Calculated properties

DFT (r2SCAN) run on β-SbO₂ finished: vibrational entropy (50 K) = 0.16 k_B per atom, vibrational entropy (100 K) = 0.58 k_B per atom, vibrational entropy (200 K) = 1.52 k_B per atom, vibrational entropy (298 K) = 2.33 k_B per atom, vibrational entropy (600 K) = 4.11 k_B per atom, vibrational entropy (1000 K) = 5.58 k_B per atom [experimental value: Sb2O4 (phase not stated): standard entropy = 30.3 cal/(mol K) (298.16 K)]
DFT (r2SCAN) run on CaGeO3 [I41/a] finished: vibrational entropy (50 K) = 3.5 J/(mol K), vibrational entropy (100 K) = 17.5 J/(mol K), vibrational entropy (200 K) = 54.5 J/(mol K), vibrational entropy (298 K) = 87.5 J/(mol K), vibrational entropy (600 K) = 161.0 J/(mol K), vibrational entropy (1000 K) = 221.5 J/(mol K) [experimental value: CaGeO3 (triclinic, P-1): standard entropy = 87.4 J/(mol K) (298 K)]
r2SCAN+U run on KMnF₄ [No. 14] finished: vibrational entropy (50 K) = 14.4 J/(mol K), vibrational entropy (100 K) = 48.6 J/(mol K), vibrational entropy (200 K) = 112.8 J/(mol K), vibrational entropy (298 K) = 160.8 J/(mol K), vibrational entropy (600 K) = 256.2 J/(mol K), vibrational entropy (1000 K) = 330.6 J/(mol K)
r2SCAN+rVV10 run on LaO [No. 70] finished: vibrational entropy (50 K) = 7.0 J/(mol K), vibrational entropy (100 K) = 19.8 J/(mol K), vibrational entropy (200 K) = 42.6 J/(mol K), vibrational entropy (298 K) = 59.4 J/(mol K), vibrational entropy (600 K) = 92.0 J/(mol K), vibrational entropy (1000 K) = 117.0 J/(mol K)
DFT (r2SCAN) run on Ca₂Pt₂Ge [No. 15] finished: vibrational entropy (50 K) = 24.5 J/(mol K), vibrational entropy (100 K) = 72.5 J/(mol K), vibrational entropy (200 K) = 145.0 J/(mol K), vibrational entropy (298 K) = 191.5 J/(mol K), vibrational entropy (600 K) = 277.0 J/(mol K), vibrational entropy (1000 K) = 340.0 J/(mol K)
r2SCAN+U run on Co₂(TeO₃)F₂ [No. 62] finished: vibrational entropy (50 K) = 12.0 J/(mol K), vibrational entropy (100 K) = 46.4 J/(mol K), vibrational entropy (200 K) = 121.6 J/(mol K), vibrational entropy (298 K) = 181.6 J/(mol K), vibrational entropy (600 K) = 305.6 J/(mol K), vibrational entropy (1000 K) = 404.0 J/(mol K)
DFT (r2SCAN) run on CoP [Pnma] finished: vibrational entropy (50 K) = 1.4 J/(mol K), vibrational entropy (100 K) = 8.4 J/(mol K), vibrational entropy (200 K) = 27.4 J/(mol K), vibrational entropy (298 K) = 43.2 J/(mol K), vibrational entropy (600 K) = 75.4 J/(mol K), vibrational entropy (1000 K) = 100.2 J/(mol K) [experimental value: standard entropy = 43.9 J/(mol K) (298 K)]
DFT (r2SCAN) run on Cu₂C₃S₃ [No. 2] finished: vibrational entropy (50 K) = 21.6 J/(mol K), vibrational entropy (100 K) = 57.6 J/(mol K), vibrational entropy (200 K) = 121.6 J/(mol K), vibrational entropy (298 K) = 172.0 J/(mol K), vibrational entropy (600 K) = 281.6 J/(mol K), vibrational entropy (1000 K) = 374.4 J/(mol K)
DFT (r2SCAN) run on Ag₂InAlO₄ [No. 164] finished: vibrational entropy (50 K) = 19.2 J/(mol K), vibrational entropy (100 K) = 56.0 J/(mol K), vibrational entropy (200 K) = 124.0 J/(mol K), vibrational entropy (298 K) = 181.6 J/(mol K), vibrational entropy (600 K) = 304.0 J/(mol K), vibrational entropy (1000 K) = 401.6 J/(mol K)
DFT (r2SCAN) run on Li₄BiRhO₆ [No. 5] finished: vibrational entropy (50 K) = 12 J/(mol K), vibrational entropy (100 K) = 47 J/(mol K), vibrational entropy (200 K) = 139 J/(mol K), vibrational entropy (298 K) = 224 J/(mol K), vibrational entropy (600 K) = 408 J/(mol K), vibrational entropy (1000 K) = 554 J/(mol K)
DFT (r2SCAN) run on Ru(TeO3)2 [P21/c] finished: vibrational entropy (50 K) = 23.4 J/(mol K), vibrational entropy (100 K) = 62.1 J/(mol K), vibrational entropy (200 K) = 134.1 J/(mol K), vibrational entropy (298 K) = 195.3 J/(mol K), vibrational entropy (600 K) = 328.5 J/(mol K), vibrational entropy (1000 K) = 437.4 J/(mol K)
DFT (r2SCAN) run on Eu(CH3ON)2(HCO2)3 [C2] finished: vibrational entropy (50 K) = 42 J/(mol K), vibrational entropy (100 K) = 135 J/(mol K), vibrational entropy (200 K) = 288 J/(mol K), vibrational entropy (298 K) = 400 J/(mol K), vibrational entropy (600 K) = 650 J/(mol K), vibrational entropy (1000 K) = 885 J/(mol K)
r2SCAN+rVV10 run on AuInSe₂ [No. 121] finished: vibrational entropy (50 K) = 38.8 J/(mol K), vibrational entropy (100 K) = 80.8 J/(mol K), vibrational entropy (200 K) = 138.8 J/(mol K), vibrational entropy (298 K) = 176.4 J/(mol K), vibrational entropy (600 K) = 244.8 J/(mol K), vibrational entropy (1000 K) = 295.6 J/(mol K)
DFT (r2SCAN) run on CuSO₄ [No. 15] finished: vibrational entropy (50 K) = 10.2 J/(mol K), vibrational entropy (100 K) = 30.6 J/(mol K), vibrational entropy (200 K) = 70.8 J/(mol K), vibrational entropy (298 K) = 105.0 J/(mol K), vibrational entropy (600 K) = 184.8 J/(mol K), vibrational entropy (1000 K) = 253.8 J/(mol K) [experimental value: CuSO4 (Pnma): standard entropy = 109 J/(mol K)]
r2SCAN+rVV10 run on C7H7CaNO6 [C2/c] finished: vibrational entropy (50 K) = 29 J/(mol K), vibrational entropy (100 K) = 84 J/(mol K), vibrational entropy (200 K) = 185 J/(mol K), vibrational entropy (298 K) = 271 J/(mol K), vibrational entropy (600 K) = 488 J/(mol K), vibrational entropy (1000 K) = 700 J/(mol K)
DFT (r2SCAN) run on NaMgF3 [Pnma] finished: vibrational entropy (50 K) = 5.5 J/(mol K), vibrational entropy (100 K) = 26.0 J/(mol K), vibrational entropy (200 K) = 73.5 J/(mol K), vibrational entropy (298 K) = 112.0 J/(mol K), vibrational entropy (600 K) = 191.5 J/(mol K), vibrational entropy (1000 K) = 253.5 J/(mol K)